1. BaSr$_{2}$In$_{2}$ [P4/mbm]: r2SCAN meta-GGA net magnetic moment μ 0.13 μB per atom
2. NiCo$_{3}$Te$_{8}$ [P$\bar{3}$m1]: r2SCAN meta-GGA net magnetic moment μ 0.00 μB per atom